With r2SCAN+rVV10, we obtain for TlDySe$_2$ [R-3m] (300 K) a cubic force at classical thermal amplitudes (% of harmonic) of 21, a 100 × τ$_{4ph}$⁻¹/τ$_{total}$⁻¹ for heat-carrying modes of 21 and an off-diagonal contribution to lattice thermal conductivity in percent of 4. With r2SCAN meta-GGA, we obtain for Ca$_2$MgBiN [P4/mmm] (600 K) a cubic force at classical thermal amplitudes (% of harmonic) of 22, a 100 × τ$_{4ph}$⁻¹/τ$_{total}$⁻¹ for heat-carrying modes of 22 and an off-diagonal contribution to lattice thermal conductivity in percent of 10. With r2SCAN meta-GGA, we obtain for AgZn$_3$(CO$_3$)$_4$ [C2] (300 K) a cubic force at classical thermal amplitudes (% of harmonic) of 13, a 100 × τ$_{4ph}$⁻¹/τ$_{total}$⁻¹ for heat-carrying modes of 10 and an off-diagonal contribution to lattice thermal conductivity in percent of 21. With r2SCAN+U, we obtain for Mn$_2$FeNbO$_6$ [R3] (600 K) a cubic force at classical thermal amplitudes (% of harmonic) of 23, a 100 × τ$_{4ph}$⁻¹/τ$_{total}$⁻¹ for heat-carrying modes of 13 and an off-diagonal contribution to lattice thermal conductivity in percent of 28. With r2SCAN+U+rVV10, we obtain for Co$_3$MnO$_8$ [R-3m] (600 K) a cubic force at classical thermal amplitudes (% of harmonic) of 17, a 100 × τ$_{4ph}$⁻¹/τ$_{total}$⁻¹ for heat-carrying modes of 7 and an off-diagonal contribution to lattice thermal conductivity in percent of 3. Calculations on α-GaGeTe (300 K) with r2SCAN+rVV10 yield a cubic force at classical thermal amplitudes (% of harmonic) of 16, a 100 × τ$_{4ph}$⁻¹/τ$_{total}$⁻¹ for heat-carrying modes of 9 and an off-diagonal contribution to lattice thermal conductivity in percent of 0.00. Calculations on MnIn2Se3S [P1] (at 300 K) with r2SCAN+rVV10 yield a cubic force at classical thermal amplitudes (% of harmonic) of 20, a 100 × τ$_{4ph}$⁻¹/τ$_{total}$⁻¹ for heat-carrying modes of 11 and an off-diagonal contribution to lattice thermal conductivity in percent of 1. Calculations on Cu$_2$FeInSe$_4$ [I-42m] (300 K) with r2SCAN meta-GGA yield a cubic force at classical thermal amplitudes (% of harmonic) of 23, a 100 × τ$_{4ph}$⁻¹/τ$_{total}$⁻¹ for heat-carrying modes of 18 and an off-diagonal contribution to lattice thermal conductivity in percent of 1. With r2SCAN meta-GGA, we obtain for Cu$_2$InAlSe$_2$S$_2$ [P1] (300 K) a cubic force at classical thermal amplitudes (% of harmonic) of 21, a 100 × τ$_{4ph}$⁻¹/τ$_{total}$⁻¹ for heat-carrying modes of 12 and an off-diagonal contribution to lattice thermal conductivity in percent of 2. Calculations on MnCr2SnO6 [R3] (at 600 K) with r2SCAN+U yield a cubic force at classical thermal amplitudes (% of harmonic) of 20, a 100 × τ$_{4ph}$⁻¹/τ$_{total}$⁻¹ for heat-carrying modes of 7 and an off-diagonal contribution to lattice thermal conductivity in percent of 6. Calculations on Rb2MnH5 [P4/mmm] (at 300 K) with r2SCAN meta-GGA yield a cubic force at classical thermal amplitudes (% of harmonic) of 25. Calculations on Mg3B7O13F [R3c] (at 600 K) with r2SCAN meta-GGA yield a cubic force at classical thermal amplitudes (% of harmonic) of 15, a 100 × τ$_{4ph}$⁻¹/τ$_{total}$⁻¹ for heat-carrying modes of 6 and an off-diagonal contribution to lattice thermal conductivity in percent of 17.